First-principles data

According to r2SCAN meta-GGA, BaCa2MgAg4 in R-3m has an ω_p of 3.79 eV, an rms Fermi velocity ⟨v_F²⟩^(1/2) of 5.11 ×10⁵ m/s, a ρ_0 × λ of 18.6 ×10⁻¹⁶ Ω m², an ω_p,min of 3.48 eV, a ħω_p (max) of 3.94 eV and a ρ × λ (best axis) of 17.2 ×10⁻¹⁶ Ω m².
At the r2SCAN meta-GGA level, LaPdCuGe2 in P4/nmm, tetragonal shows an ω_p of 4.96 eV, an rms Fermi velocity ⟨v_F²⟩^(1/2) of 7.08 ×10⁵ m/s, a ρ_0 × λ of 14.8 ×10⁻¹⁶ Ω m², an ω_p,min of 3.95 eV, a ħω_p (max) of 5.40 eV and a ρ × λ (best axis) of 12.6 ×10⁻¹⁶ Ω m².